When BaCdNH in P63mc is calculated with LDA, the volume of the unit cell (Z = 2) is 141.9 Å³.